Calculated properties

At the PET-MAD-S 1.6 (machine-learned potential) level, TaNbAsP (Imm2) shows a unit cell volume of 133.2 Å³, a number of formula units Z of 2 and a volume per atom of 16.65 Å³.
According to PBE, EuNi4B4 (P42/n) has a unit-cell volume (18 atoms) of 194.4 Å³.
According to rSCAN, YCoZn4 (F-43m) has a volume of the unit cell of 365.2 Å³ and a number of atoms in the cell of 24.
At the MACE-MPA-0 (machine-learned potential) level, Ca2BiNbO6 (P4/mmm) shows a unit cell volume (10 atoms) of 151.7 Å³ and a volume per atom of 15.17 Å³.
According to LDA, CsMgBiBr6 (P312) has a unit cell volume of 339.0 Å³ and a number of atoms in the cell of 9.
According to PBEsol, AgCo8S8 (Fm-3m) has a volume of the unit cell (68 atoms) of 987.4 Å³.
According to PET-OMat-S (machine-learned potential), NbRu2Al (P4/mmm) has a volume of the conventional unit cell of 59.50 Å³ and a number of formula units Z of 1.
According to vdW-DF3-opt2, WMo2Mn (F-43m) has a unit cell volume (16 atoms) of 230.3 Å³.
At the PBE level, TiMoN2 (P3m1) shows a cell volume V (Z = 1) of 48.06 Å³.
At the r²SCAN+rVV10 level, Al2SiO4(OH)2 (Pnma) shows a unit cell volume of 354.2 Å³ and a number of atoms in the cell of 44.
According to r2SCAN, Cd2Zn2S3Te (P3m1) has a conventional cell volume of 197.4 Å³, a number of formula units Z of 1 and a volume per atom of 24.68 Å³.
According to PET-OMAD-S (machine-learned potential), CdZn5S3Te3 (P3m1) has a cell volume V (Z = 1) of 292.0 Å³.
At the r²SCAN+rVV10 level, CaMg2P2 (P-3m1) shows a volume of the unit cell of 106.9 Å³, a number of atoms in the cell of 5 and a volume per atom of 21.38 Å³.
At the PET-OMat-S (machine-learned potential) level, NiCuF6 (R-3) shows a volume of the conventional unit cell (hexagonal axes, 24 atoms) of 281.7 Å³.
At the PET-OMAD-S (machine-learned potential) level, NbP (P-6m2) shows a conventional cell volume of 31.07 Å³, a number of atoms in the cell of 2 and a volume per atom of 15.54 Å³.
At the r²SCAN+U level, Ni4OF6 (P4/mbm) shows a unit-cell volume (22 atoms) of 288.9 Å³.